First-principles data

Crystal; Space group; Functional; Remark; Result
SrBi2S4; Pnma; r2SCAN+rVV10; -; "unit cell volume (28 atoms) 719.0 Å³; volume per atom 25.68 Å³"
ZrO2 (zirconium dioxide); I4/mmm, No. 139; DFT (r2SCAN); -; "unit cell volume 533.0 Å³; number of formula units Z 8; volume per atom 22.21 Å³"
HgAu2SiTe4; I-42m, No. 121; r2SCAN+D3(BJ); -; "unit cell volume 486.0 Å³; number of formula units Z 2; volume per atom 30.37 Å³"
NiCuTl2Cl6; P-3m1, No. 164; DFT (LDA); doubtful; unit cell volume (10 atoms) 211.0 Å³
Be27PoS26; F-43m, No. 216; DFT (r2SCAN); -; unit cell volume (Z = 4) 3201 Å³
NbVN2; P3m1, No. 156; DFT-PBE; -; "unit cell volume 47.89 Å³; number of atoms in the cell 4; volume per atom 11.97 Å³"
ZrAl2BaO6; R32, No. 155; DFT (LDA); -; unit cell volume (hexagonal axes, Z = 3) 316.9 Å³
CsAgO; Cmcm; MACE-MPA-0+D3(BJ) (machine-learned potential); -; unit cell volume (12 atoms) 353.9 Å³
RuLiO2; C2/m, No. 12; DFT (r2SCAN); -; "unit cell volume 147.8 Å³; number of atoms in the cell 16"
Fe6LiGe3Si; R3m, No. 160; MACE-MPA-0 (machine-learned potential); -; unit cell volume (hexagonal axes, Z = 3) 418.4 Å³
GaFe8Ge2; Immm, No. 71; DFT (r2SCAN); -; "unit cell volume 282.5 Å³; number of formula units Z 2"
ordered In0.5Ga0.5P; Amm2, No. 38; PET-OMAD-S+D3(BJ) (machine-learned potential); -; unit cell volume (32 atoms) 703.7 Å³
Ca2Hf3O8; C2/m; MACE-MPA-0 (machine-learned potential); -; "unit cell volume 373.8 Å³; number of formula units Z 2"
Pt2RhNi9; P4/mmm, No. 123; DFT (r2SCAN); -; unit cell volume (12 atoms) 141.4 Å³
La5Si3; P63/mcm, No. 193; SevenNet-l3i5 (machine-learned potential); -; unit cell volume (Z = 2) 474.5 Å³
Li4RhH5; I4/m; DFT (r2SCAN); -; "unit cell volume 158.6 Å³; number of formula units Z 2; volume per atom 7.930 Å³"
InGa2N3; Imm2; PET-OMat-S (machine-learned potential); -; "unit cell volume 156.9 Å³; number of formula units Z 2"
PtCaGe; Pnma, No. 62; DFT (r2SCAN); -; "unit cell volume 235.3 Å³; number of atoms in the cell 12"
Cu2AgAsSe4; Fmm2, No. 42; DFT-PBEsol; -; "unit cell volume 713.0 Å³; number of formula units Z 4"
HP3-silicon disulfide; -; DFT-PBEsol; -; "unit cell volume (Z = 4) 257.8 Å³; volume per atom 21.48 Å³"
Pd3CoTa8; P4/mmm, No. 123; MACE-MPA-0 (machine-learned potential); -; unit cell volume (12 atoms) 201.0 Å³
MnAg2TeO6; P-31c, No. 163; r2SCAN+U+rVV10; -; "unit cell volume (20 atoms) 251.0 Å³; volume per atom 12.55 Å³"
NbLi7O6; R3, No. 146; r2SCAN+rVV10; -; "unit cell volume (hexagonal axes, Z = 3) 382.6 Å³; volume per atom 9.110 Å³"
Ti6Mn4FeRu; I4/mmm; DFT (r2SCAN); doubtful; "unit cell volume 330.0 Å³; number of formula units Z 2"